Simulation summary

With r2SCAN meta-GGA, we obtain for yttrium formate [R3m] a ratio of bulk modulus to shear modulus of 2.41, a longitudinal elastic wave velocity (v_l) of 6.84 km/s, a shear wave velocity of 3.54 km/s, an average sound velocity of 3.96 km/s, a Debye temperature θ_D of 557 K and a minimum lattice thermal conductivity of 1.7 W/m-K. With r2SCAN meta-GGA, we obtain for apatite-type BrO₁₂P₃Sr₅ a ratio of bulk modulus to shear modulus of 1.83, a longitudinal elastic wave velocity (v_l) of 5.41 km/s, a shear wave velocity of 3.04 km/s, an average sound velocity of 3.39 km/s, a Debye temperature θ_D of 410 K and a minimum lattice thermal conductivity of 1.1 W/m-K. Calculations on Ga₃Ge₂La₃Ru [P6̄2m] with r2SCAN meta-GGA (remark: metallic, and in good metals electrons carry most of the heat) yield a ratio of bulk modulus to shear modulus of 1.83, a longitudinal elastic wave velocity (v_l) of 4.23 km/s, a shear wave velocity of 2.38 km/s, an average sound velocity of 2.64 km/s, a Debye temperature θ_D of 279 K and a minimum lattice thermal conductivity of 0.63 W/m-K. With r2SCAN meta-GGA, we obtain for Al₄CaNi₂Y [Amm2] (remark: metallic, and in good metals electrons carry most of the heat) a ratio of bulk modulus to shear modulus of 1.50, a longitudinal elastic wave velocity (v_l) of 6.14 km/s, a shear wave velocity of 3.64 km/s, an average sound velocity of 4.03 km/s, a Debye temperature θ_D of 458 K and a minimum lattice thermal conductivity of 1.1 W/m-K. Calculations on Ba₃Cu₂O₅S₂Sc₂ [I4/mmm] with r2SCAN meta-GGA yield a ratio of bulk modulus to shear modulus of 1.87, a longitudinal elastic wave velocity (v_l) of 5.39 km/s, a shear wave velocity of 3.01 km/s, an average sound velocity of 3.35 km/s, a Debye temperature θ_D of 391 K and a minimum lattice thermal conductivity of 0.97 W/m-K. With r2SCAN meta-GGA, we obtain for CoFeSn₄ [I422] (remark: metallic, and in good metals electrons carry most of the heat) a ratio of bulk modulus to shear modulus of 1.57, a longitudinal elastic wave velocity (v_l) of 4.20 km/s, a shear wave velocity of 2.47 km/s, an average sound velocity of 2.73 km/s, a Debye temperature θ_D of 305 K and a minimum lattice thermal conductivity of 0.71 W/m-K. With r2SCAN meta-GGA, we obtain for Pd7Pt4Ag [P-3m1] (remark: metallic, and in good metals electrons carry most of the heat) a ratio of bulk modulus to shear modulus of 3.42, a longitudinal elastic wave velocity (v_l) of 4.32 km/s, a shear wave velocity of 1.98 km/s, an average sound velocity of 2.23 km/s, a Debye temperature θ_D of 268 K and a minimum lattice thermal conductivity of 0.75 W/m-K. With r2SCAN meta-GGA, we obtain for RuTa3S6 [P6322] (remark: metallic, and in good metals electrons carry most of the heat) a ratio of bulk modulus to shear modulus of 1.35, a longitudinal elastic wave velocity (v_l) of 5.44 km/s, a shear wave velocity of 3.32 km/s, an average sound velocity of 3.67 km/s, a Debye temperature θ_D of 424 K and a minimum lattice thermal conductivity of 1.0 W/m-K. Calculations on AgLaSe₃Sr [Pnma] with r2SCAN+rVV10 yield a ratio of bulk modulus to shear modulus of 1.94, a longitudinal elastic wave velocity (v_l) of 3.67 km/s, a shear wave velocity of 2.03 km/s, an average sound velocity of 2.26 km/s, a Debye temperature θ_D of 223 K and a minimum lattice thermal conductivity of 0.47 W/m-K. Calculations on S₄Sn₂Sr [Pnma] with r2SCAN+rVV10 yield a ratio of bulk modulus to shear modulus of 3.29, a longitudinal elastic wave velocity (v_l) of 3.89 km/s, a shear wave velocity of 1.81 km/s, an average sound velocity of 2.04 km/s, a Debye temperature θ_D of 197 K and a minimum lattice thermal conductivity of 0.44 W/m-K. Calculations on Ba₂IrRh₃Sn₄ [P4̄m2] with r2SCAN meta-GGA (remark: metallic, and in good metals electrons carry most of the heat) yield a ratio of bulk modulus to shear modulus of 3.19, a longitudinal elastic wave velocity (v_l) of 3.81 km/s, a shear wave velocity of 1.79 km/s, an average sound velocity of 2.02 km/s, a Debye temperature θ_D of 210 K and a minimum lattice thermal conductivity of 0.50 W/m-K. Calculations on ordered MoTe₁.₅Se₀.₅ [Pm] with r2SCAN+rVV10 yield a ratio of bulk modulus to shear modulus of 1.80, a longitudinal elastic wave velocity (v_l) of 3.07 km/s, a shear wave velocity of 1.73 km/s, an average sound velocity of 1.93 km/s, a Debye temperature θ_D of 196 K and a minimum lattice thermal conductivity of 0.42 W/m-K. Calculations on Cu₄Ni₄Zn [I4/mmm] with r2SCAN meta-GGA (remark: metallic, and in good metals electrons carry most of the heat) yield a ratio of bulk modulus to shear modulus of 2.44, a longitudinal elastic wave velocity (v_l) of 5.54 km/s, a shear wave velocity of 2.85 km/s, an average sound velocity of 3.19 km/s, a Debye temperature θ_D of 426 K and a minimum lattice thermal conductivity of 1.3 W/m-K. With r2SCAN meta-GGA, we obtain for AgPt₂Sr₄ [R3̄m] (remark: metallic, and in good metals electrons carry most of the heat) a ratio of bulk modulus to shear modulus of 2.51, a longitudinal elastic wave velocity (v_l) of 2.98 km/s, a shear wave velocity of 1.52 km/s, an average sound velocity of 1.70 km/s, a Debye temperature θ_D of 165 K and a minimum lattice thermal conductivity of 0.35 W/m-K. Calculations on NpH₃CPO₅ [P1̄] with r2SCAN+rVV10 yield a ratio of bulk modulus to shear modulus of 1.67, a longitudinal elastic wave velocity (v_l) of 3.40 km/s, a shear wave velocity of 1.96 km/s, an average sound velocity of 2.18 km/s, a Debye temperature θ_D of 276 K and a minimum lattice thermal conductivity of 0.74 W/m-K. With r2SCAN+rVV10, we obtain for F₂O₅Sb₄ [P2₁/c] a ratio of bulk modulus to shear modulus of 1.73, a longitudinal elastic wave velocity (v_l) of 2.87 km/s, a shear wave velocity of 1.64 km/s, an average sound velocity of 1.82 km/s, a Debye temperature θ_D of 209 K and a minimum lattice thermal conductivity of 0.51 W/m-K. Calculations on Ge₂In₂La₃Pt₄ [P3̄m1] with r2SCAN meta-GGA (remark: metallic, and in good metals electrons carry most of the heat) yield a ratio of bulk modulus to shear modulus of 3.32, a longitudinal elastic wave velocity (v_l) of 3.60 km/s, a shear wave velocity of 1.67 km/s, an average sound velocity of 1.88 km/s, a Debye temperature θ_D of 196 K and a minimum lattice thermal conductivity of 0.47 W/m-K. With r2SCAN meta-GGA, we obtain for AsO₅Sb [C2/c] a ratio of bulk modulus to shear modulus of 1.92, a longitudinal elastic wave velocity (v_l) of 5.44 km/s, a shear wave velocity of 3.02 km/s, an average sound velocity of 3.36 km/s, a Debye temperature θ_D of 421 K and a minimum lattice thermal conductivity of 1.1 W/m-K. Experiment gives BP (F-43m) a Debye temperature of 1025 K (zincblende). Calculations on zincblende boron phosphide [F4̄3m] with r2SCAN meta-GGA yield a ratio of bulk modulus to shear modulus of 0.97, a longitudinal elastic wave velocity (v_l) of 11.6 km/s, a shear wave velocity of 7.65 km/s, an average sound velocity of 8.37 km/s, a Debye temperature θ_D of 1099 K and a minimum lattice thermal conductivity of 2.9 W/m-K. With r2SCAN meta-GGA, we obtain for Sm2Tc2O7 [Fd-3m] a ratio of bulk modulus to shear modulus of 2.06, a longitudinal elastic wave velocity (v_l) of 6.75 km/s, a shear wave velocity of 3.67 km/s, an average sound velocity of 4.09 km/s, a Debye temperature θ_D of 523 K and a minimum lattice thermal conductivity of 1.4 W/m-K. With r2SCAN+rVV10, we obtain for Se₂TeZr₂ [Immm] (remark: metallic, and in good metals electrons carry most of the heat) a ratio of bulk modulus to shear modulus of 1.57, a longitudinal elastic wave velocity (v_l) of 4.42 km/s, a shear wave velocity of 2.60 km/s, an average sound velocity of 2.88 km/s, a Debye temperature θ_D of 294 K and a minimum lattice thermal conductivity of 0.63 W/m-K. With r2SCAN meta-GGA, we obtain for AgCaO₈S₂ [P1̄] a ratio of bulk modulus to shear modulus of 2.09, a longitudinal elastic wave velocity (v_l) of 3.87 km/s, a shear wave velocity of 2.09 km/s, an average sound velocity of 2.33 km/s, a Debye temperature θ_D of 294 K and a minimum lattice thermal conductivity of 0.80 W/m-K. Calculations on PdAu2Sb4 [C2/m] with r2SCAN meta-GGA (remark: metallic, and in good metals electrons carry most of the heat) yield a ratio of bulk modulus to shear modulus of 3.62, a longitudinal elastic wave velocity (v_l) of 3.40 km/s, a shear wave velocity of 1.53 km/s, an average sound velocity of 1.72 km/s, a Debye temperature θ_D of 179 K and a minimum lattice thermal conductivity of 0.44 W/m-K. Calculations on Mg5P8 [C2/m] with r2SCAN meta-GGA yield a ratio of bulk modulus to shear modulus of 1.38, a longitudinal elastic wave velocity (v_l) of 7.15 km/s, a shear wave velocity of 4.34 km/s, an average sound velocity of 4.80 km/s, a Debye temperature θ_D of 542 K and a minimum lattice thermal conductivity of 1.3 W/m-K. Calculations on AuPd₄Sc₅ [P4/mmm] with r2SCAN meta-GGA (remark: metallic, and in good metals electrons carry most of the heat) yield a ratio of bulk modulus to shear modulus of 3.09, a longitudinal elastic wave velocity (v_l) of 4.72 km/s, a shear wave velocity of 2.24 km/s, an average sound velocity of 2.53 km/s, a Debye temperature θ_D of 286 K and a minimum lattice thermal conductivity of 0.74 W/m-K. With r2SCAN meta-GGA, we obtain for Na3BiO3 [I-43m] a ratio of bulk modulus to shear modulus of 1.56, a longitudinal elastic wave velocity (v_l) of 4.14 km/s, a shear wave velocity of 2.43 km/s, an average sound velocity of 2.70 km/s, a Debye temperature θ_D of 320 K and a minimum lattice thermal conductivity of 0.79 W/m-K. Calculations on Al₈Ge₃Sr₁₄ [R3̄] with r2SCAN meta-GGA yield a ratio of bulk modulus to shear modulus of 1.59, a longitudinal elastic wave velocity (v_l) of 4.14 km/s, a shear wave velocity of 2.42 km/s, an average sound velocity of 2.68 km/s, a Debye temperature θ_D of 248 K and a minimum lattice thermal conductivity of 0.48 W/m-K. With r2SCAN meta-GGA, we obtain for AgSi₃Y₂ [Imm2] (remark: metallic, and in good metals electrons carry most of the heat) a ratio of bulk modulus to shear modulus of 1.78, a longitudinal elastic wave velocity (v_l) of 5.83 km/s, a shear wave velocity of 3.30 km/s, an average sound velocity of 3.67 km/s, a Debye temperature θ_D of 403 K and a minimum lattice thermal conductivity of 0.94 W/m-K. Calculations on V6O11 [P-1] with r2SCAN+U yield a ratio of bulk modulus to shear modulus of 2.04, a longitudinal elastic wave velocity (v_l) of 8.40 km/s, a shear wave velocity of 4.57 km/s, an average sound velocity of 5.10 km/s, a Debye temperature θ_D of 702 K and a minimum lattice thermal conductivity of 2.1 W/m-K. Calculations on Mg₉Sc₂Y [R3̄m] with r2SCAN meta-GGA (remark: metallic, and in good metals electrons carry most of the heat) yield a ratio of bulk modulus to shear modulus of 1.53, a longitudinal elastic wave velocity (v_l) of 6.05 km/s, a shear wave velocity of 3.58 km/s, an average sound velocity of 3.96 km/s, a Debye temperature θ_D of 409 K and a minimum lattice thermal conductivity of 0.88 W/m-K. With r2SCAN+rVV10, we obtain for B₄H₁₆Zr [P4̄3m] a ratio of bulk modulus to shear modulus of 1.61, a longitudinal elastic wave velocity (v_l) of 3.37 km/s, a shear wave velocity of 1.96 km/s, an average sound velocity of 2.18 km/s, a Debye temperature θ_D of 310 K and a minimum lattice thermal conductivity of 0.93 W/m-K. With r2SCAN meta-GGA, we obtain for CrCs₂H₆K [Fm3̄m] a ratio of bulk modulus to shear modulus of 1.53, a longitudinal elastic wave velocity (v_l) of 3.50 km/s, a shear wave velocity of 2.07 km/s, an average sound velocity of 2.29 km/s, a Debye temperature θ_D of 262 K and a minimum lattice thermal conductivity of 0.62 W/m-K.